r2SCAN+rVV10 gives Rb3La2UTe6 (space group C2/m) an electrons per atom (filled shells, U 5f) of 3.2, a band centre from the valence band top (filled shells, U 5f) of -0.11 eV, an electrons per atom (filled shells, Te 5s) of 1.7, a band centre from the valence band top (filled shells, Te 5s) of -10.91 eV, an electrons per atom (filled shells, Te 5p) of 4.8 and a band centre from the valence band top (filled shells, Te 5p) of -2.56 eV.
rigid-ion Morse (force field) gives monoclinic zirconium dioxide (space group P2$_1$/c) (+3% shear, axes [010] and [100]) an energy relative to the unstrained cell of 5.686 meV/atom and a shear stress of 5.137 GPa.
r2SCAN+U predicts that orthorhombic MgNiSnO(PO$_4$)$_2$ (space group Pnma) has an other spins edge below the valence band top of 0.64 eV and an other spins edge above the conduction band bottom of 0.01 eV.
r2SCAN and r2SCAN+rVV10 predicts that monoclinic IO$_2$ (iodine dioxide) (space group P2$_1$/c) has an electronic permittivity of 5.19, an ionic permittivity of 11.9, a refractive index of 2.28, a birefringence of 0.397, a reflectance below the gap of 0.152 and an electronic polarisability of 6.61 Å³ per formula unit.
r2SCAN+rVV10 shifted to the HSE06 gap gives monoclinic NaInI$_4$ (sodium tetraiodoindate) (space group P2$_1$/c) a refractive index at long wavelengths of 2.00, an electronic permittivity of 4.01, a refractive index at 589 nm of 2.09, a birefringence at long wavelengths of 0.051, a birefringence at 589 nm of 0.060 and a Abbe number of 14.
DFT-HSE06 predicts that trigonal TlPt$_2$Se$_3$ (space group P-3m1) has a theoretical band gap of 0.99 eV.
r2SCAN+rVV10 gives hexagonal BaSnAsO (space group P6$_3$mc) a states at Fermi level with spin-orbit coupling of 0.30 per eV per atom.
DFT-r2SCAN gives ErCo3B2 (space group P6/mmm) a Curie Weiss temperature without 4f moments of 73 K.